When PbInClF2 (space group P21/m) is calculated with r2SCAN+rVV10, the shortest Pb–F distance is 2.46 Å, the shortest In–F distance is 2.48 Å and the shortest Pb–Cl distance is 2.95 Å.
We ran PET-OMat-S (machine-learned potential) on tetragonal ordered PbS0.2Se0.8 (space group I4/m, no. 87) and found that its average volume per atom is 29 Å³ per atom.
We ran r2SCAN+rVV10 on the (110) surface of RbCdCl3 (space group Pnma) (remark: perhaps lowered by a distortion) and found that its specific surface energy is 0.4 J/m2.
When Ca2SnMg2Se5 (space group I4mm) (on the lattice of Pb2SnMg2Se5) is calculated with HSE06 hybrid DFT, the theoretical band-gap energy is 0.8 eV.
When Ga2Se2Te (space group I41md) (-4.5% biaxial strain in the (110) plane) is calculated with r2SCAN meta-GGA, the lowest zone-center optical phonon frequency (negative if imaginary) is 46.77 cm-1.
We ran r2SCAN meta-GGA on La2MgIr5B2 (space group P4/mbm) and found that its 5d-projected electron count per La site in the occupied bands is 2.4, its DOS-weighted average of E − E_F over occupied La 5d states is -3.51 eV, its 4f-projected electron count per La site in the occupied bands is 0.3, its DOS-weighted average of E − E_F over occupied La 4f states is -2.43 eV, its 5d-projected electron count per Ir site in the occupied bands is 7.9 and its DOS-weighted average of E − E_F over occupied Ir 5d states is -2.97 eV.
When the (311) face of cubic TiB12 (space group Fm-3m, no. 225) is calculated with r2SCAN meta-GGA (remark: perhaps lowered by a distortion), the specific surface energy is 2.4 J/m2.
We ran r2SCAN+rVV10 on orthorhombic Li2Ge2S5 (space group Pmm2, no. 25) and found that its net spin moment is 0.0 μB/atom.
When monoclinic TiW2Ta2 (space group C2/m, no. 12) is calculated with DFT (PBEsol), the lowest zone-center optical phonon frequency (negative if imaginary) is 99.05 cm-1.
We ran r2SCAN with HSE06's shift on amorphous AsS (atomic ratio As:S = 29:71) (remark: a learned potential made the glass; this method failed a lab check: Tauc gap, between like materials) and found that its theoretical optical band gap E_g from the Tauc plot is 2.203 eV.
When the (100) face of cubic MgSm2Se4 (space group Fd-3m, no. 227) is calculated with r2SCAN meta-GGA (remark: may be polar), the specific surface energy is 0.7 J/m2.
When mobile holes (h⁺) in monoclinic ordered Ta0.25Nb0.75VO5 (space group Pm, no. 6) is calculated with HSE06+SOC, the thermoelectric power (TEP) at 600 K with doping of 1e+18 per cubic centimetre is 746 μV K⁻¹, the thermoelectric power (TEP) at 600 K with doping of 1e+19 per cubic centimetre is 548 μV K⁻¹, the thermoelectric power (TEP) at 600 K with doping of 1e+20 per cubic centimetre is 350 μV K⁻¹ and the thermoelectric power (TEP) at 600 K with doping of 1e+21 per cubic centimetre is 156 μV K⁻¹.
We ran r2SCAN+rVV10 on tetragonal LaSbTe (space group P4/nmm, no. 129) and found that its net spin moment is 0.0 μB/atom.
We ran r2SCAN meta-GGA on orthorhombic ZrNiS2 (space group Pnma, no. 62) and found that its B/G ratio is 1.86, its longitudinal speed of sound is 5.91 km/s, its S-wave velocity V_S is 3.31 km/s, its Debye velocity is 3.68 km/s, its θ_D is 425 K and its theoretical minimum κ_L is 1.0 W/(m·K).
When HoMnCu4P3 (space group Pnma) is calculated with r2SCAN meta-GGA, the V_zz at the Mn nucleus is -1.68 ×10²¹ V/m², the quadrupole asymmetry parameter for manganese is 0.04, the Mn quadrupolar coupling constant C_Q (absolute value) is 13.4 MHz and the frequency of the uppermost Mn NQR line is 4.01 MHz.
We ran r2SCAN meta-GGA on trigonal Ti9C4O2 (space group P-3c1, no. 165) and found that its 3d-projected electron count per Ti site in the occupied bands is 2.8, its DOS-weighted average of E − E_F over occupied Ti 3d states is -2.19 eV, its 2p-projected electron count per C site in the occupied bands is 3.4, its DOS-weighted average of E − E_F over occupied C 2p states is -3.51 eV, its 2p-projected electron count per O site in the occupied bands is 4.9 and its DOS-weighted average of E − E_F over occupied O 2p states is -7.08 eV.